Computed values

With r²SCAN, we obtain for La4O13PbSi3 (P63) a formation energy from the elements of -3.34 eV per atom. With r²SCAN, we obtain for Ga2Ni2Y (I4/mmm) a volume-specific absorption cross-section σ_abs/V of a small sphere in H₂O (400–700 nm) of 26 μm²/μm³ and a volume-specific absorption cross-section σ_abs/V of a small sphere in H₂O (700–1350 nm) of 6.0 μm²/μm³. With r²SCAN, we obtain for a dilute Y solute in In (I4/mmm) (remark: it replaces In) an enthalpy of solution from the pure element of -1.57 eV, a solution enthalpy at the solid solubility limit of 0.54 eV and a volume change of -4.0 Å³ per solute atom. With r2SCAN+U+rVV10, we obtain for Rb2CuMnI6 (Cm) a net magnetization of 0.40 μB per atom. With r²SCAN, we obtain for melt-quenched amorphous Hf15.7Ta15.1O69.2 (remark: a learned potential made the glass) a static dielectric constant of 19.097. With r2SCAN+rVV10, we obtain for FeMnS2 (P-4m2) an electron mass m* in the basal (ab) plane of 1.0 m_e and an electron effective mass m_e* along the c direction of 1.3 m_e. Calculations on Ga6Mn2Ti3 (Pmmn) with r²SCAN yield a first-neighbor distance r(Mn–Ga) of 2.53 angstrom, a smallest gallium–gallium separation d_min of 2.55 angstrom and a first-neighbor distance r(Ti–Ga) of 2.60 angstrom. With r²SCAN, we obtain for Ni7Rh (Fm-3m) an avg. Bader vol. (Ni) of 10.6 Å³ and an avg. Bader vol. (Rh) of 14.1 Å³. Calculations on AuKS5 (Ibam) with r²SCAN yield an elastic constant C11 of 16.8 GPa, an elastic constant C12 of 8.3 GPa, an elastic constant C13 of 13.7 GPa, an elastic constant C22 of 31.5 GPa, an elastic constant C23 of 11.7 GPa and an elastic constant C33 of 34.6 GPa. With LDA, we obtain for Al2YZn2 (I4/mmm) (remark: without LO-TO splitting) a highest Γ-point phonon frequency of 310 1/cm. Calculations on an IrTe6V2(110) slab (C2/m) (7.7 Å thick film) with HSE (remark: doubtful: it includes the strain energy of another functional's geometry) yield a surface formation energy of 0.78 J m⁻². With GGA-PBEsol, we obtain for CsBa2O6At (R-3) a volume of 19.4 Å³ per atom.